Calculated properties

AgNiAuO₄ (space group Imma) | r²SCAN+U | rms displacement u_rms of Au along [100] at T = 298 K 0.080 angstrom | rms displacement u_rms of Au along [010] at T = 298 K 0.072 angstrom | r.m.s. amplitude of thermal vibration of Au along the c-axis at T = 298 K 0.078 angstrom | rms displacement u_rms of O along [100] at T = 298 K 0.098 angstrom | rms displacement u_rms of O along [010] at T = 298 K 0.097 angstrom | r.m.s. amplitude of thermal vibration of O along the c-axis at T = 298 K 0.097 angstrom
Li₂Ga₂Se₃Te (space group C2) | DFT-LDA | electron effective mass m* 0.22 m_0
TiRuIrGa (space group F-43m), electron carriers | r²SCAN + spin-orbit coupling (remark: The undoped crystal's own electrons and holes change the coefficient by 10 μV/K or more up to 10²⁰ per cm³ at 300 K, up to 10²⁰ at 600 K and up to 10²¹ at 900 K, and the second set's often at heavier doping and lower temperature too. Those values, of which some even have their sign reversed, hang on the gap, and on giving electrons and holes the same relaxation time. HSE06 gives these bands a gap of 0.52 eV) | absolute Seebeck coefficient S(T = 300 K) at doping level N = 1e+18 cm⁻³ 7 μV/K | absolute Seebeck coefficient S(T = 300 K) at doping level N = 1e+19 cm⁻³ -79 μV/K | absolute Seebeck coefficient S(T = 300 K) at doping level N = 1e+20 cm⁻³ -242 μV/K | absolute Seebeck coefficient S(T = 300 K) at doping level N = 1e+21 cm⁻³ -99 μV/K
Ti₂Rh₉Sn (space group P4/mmm) | r2SCAN meta-GGA | V_zz at the Ti nucleus -0.08 ×10²¹ V/m² | electric field gradient asymmetry η at the titanium nucleus 0.00 | magnitude of the Ti quadrupole coupling constant 0.477 MHz | frequency of the uppermost Ti NQR line 0.102 MHz | V_zz at the Sn nucleus 2.98 ×10²¹ V/m² | electric field gradient asymmetry η at the tin nucleus 0.00
NaCrAs₂O₇ (space group C2) | HSE06 hybrid DFT | theoretical direct band gap 4.61 eV
Ba₃InCl₃F₆ (space group P6₃/m) | r²SCAN shifted to the HSE06 gap | static refractive index n(0) 1.65 | optical dielectric constant 2.73 | refractive index at a wavelength of 589 nm 1.67 | static electronic birefringence 0.026 | double refraction for 589 nm light 0.027 | reciprocal dispersive power 56
bismuth diselenide (space group C2/m), Bi 4f level, reference: bismuth, in space group 166 | r2SCAN meta-GGA | core-level-to-VBM binding energy difference 157.65 eV | shift in binding energy 0.65 eV | initial-state contribution to the binding energy shift 0.36 eV | screening contribution to the core-level shift 0.29 eV
AgZn₅ (space group F-43m) | r2SCAN meta-GGA | heat of formation 0.0 eV per atom